Simulation summary

Calculations on tetragonal AgCuBi2O2S2 in P-4m2, #115 with rev-vdW-DF2 (remark: without LO-TO splitting) yield a highest zone-center phonon of 426 cm⁻¹.

Calculations on hexagonal Mg3RhAu2In3 in P-62m, #189 with PBEsol+SOC yield a superconducting temperature at other mu star (0.10) of 0.24 K and a superconducting temperature at other mu star (0.16) of 0.00 K.